Computed values

r²SCAN run on cubic Ca₃Pb (Pm3̄m, no. 221) finished: cell volume = 128.1 Å³, number of formula units Z = 1, volume per atom = 32.02 Å³
r²SCAN run on tetragonal Y₄ScS₄ (I4/m, no. 87) finished: cell volume = 397.8 Å³, number of formula units Z = 2, volume per atom = 22.10 Å³
r²SCAN run on tetragonal Li₂SrIr₂O₇ (I4/mmm, no. 139) finished: cell volume (24 atoms) = 267.6 Å³
BEEF-vdW run on La2PtTe (R-3m) finished: cell volume (hexagonal axes) = 383.0 Å³, number of formula units Z = 3